Calculated properties

Calculations on GaCuPtLa [R3m] with r2SCAN+rVV10 yield a volume of the unit cell (hexagonal axes, Z = 3) of 241.8 Å³ and a volume per atom of 20.15 Å³.
Calculations on MgP4O8 [P-1] with HSE06 yield a unit cell volume of 172.9 Å³ and a number of formula units Z of 1.
Calculations on BiBa3O5 [C2] with r2SCAN+rVV10 yield a unit cell volume (Z = 12) of 2106 Å³ and a volume per atom of 19.50 Å³.
Calculations on Be3SiPS2Cl3 [Pna21] with r2SCAN+rVV10 yield a unit cell volume of 730.0 Å³ and a number of formula units Z of 4.
With r2SCAN, we obtain for Ru3B4 [P63/mmc] a unit cell volume (Z = 2) of 133.7 Å³.
With PBEsol, we obtain for ordered Sr0.5Ca0.5Si0.25Ge0.75N [Pm] a conventional cell volume of 198.1 Å³, a number of atoms in the cell of 12 and a volume per atom of 16.51 Å³.
With r2SCAN, we obtain for Sc3WN5 [P21/m] a cell volume (72 atoms) of 895.0 Å³.
With r2SCAN, we obtain for PdMgCsF5 [Imma] a unit cell volume of 516.2 Å³, a number of atoms in the cell of 32 and a volume per atom of 16.13 Å³.